{"formula": "Ce3Re2N6", "sg": "I4/mmm", "xc": "r2SCAN meta-GGA", "formation enthalpy [eV/atom]": -1.15}
{"formula": "Pr2MoC2", "sg": "P4_2/mnm", "xc": "r2SCAN meta-GGA", "formation enthalpy [eV/atom]": -0.25}